{"formula": "Ca6Se5", "sg": "C2/m, monoclinic", "xc": "r²SCAN+rVV10", "Ca root mean square displacement (1D RMSD) at 0 K [Å]": 0.053, "Se root mean square displacement (1D RMSD) at 0 K [Å]": 0.043}
{"formula": "BaV4O9", "sg": "P2/c, monoclinic", "xc": "r²SCAN+U", "Ba root mean square displacement (1D RMSD) at 0 K [Å]": 0.042, "V root mean square displacement (1D RMSD) at 0 K [Å]": 0.038, "O root mean square displacement (1D RMSD) at 0 K [Å]": 0.057}
{"formula": "YAlWO6", "sg": "P-31c", "xc": "DFT (r2SCAN)", "Y root mean square displacement (1D RMSD) at 0 K [Å]": 0.038, "Al root mean square displacement (1D RMSD) at 0 K [Å]": 0.044, "W root mean square displacement (1D RMSD) at 0 K [Å]": 0.028, "O root mean square displacement (1D RMSD) at 0 K [Å]": 0.053}
{"formula": "Cs2PtO2", "sg": "I4/mmm, tetragonal", "xc": "r²SCAN+rVV10", "Cs root mean square displacement (1D RMSD) at 0 K [Å]": 0.047, "Pt root mean square displacement (1D RMSD) at 0 K [Å]": 0.039, "O root mean square displacement (1D RMSD) at 0 K [Å]": 0.075}